1. U2RuGa8 [P4/mmm]: r2SCAN absorption cross section per particle volume (C_abs/V) for a small sphere immersed in water, 400 to 700 nm 13 μm²/μm³, absorption cross section per particle volume (C_abs/V) for a small sphere immersed in water, 700 to 1350 nm 4.5 μm²/μm³
2. Sr3MgSi2O8 [C2/c], at 300 K: r2SCAN cubic anharmonic force as a percentage of the harmonic force at classical thermal displacements 14, percent 4-phonon contribution to τ⁻¹ of heat-carrying phonons 15, coherence contribution to lattice thermal conductivity in percent 30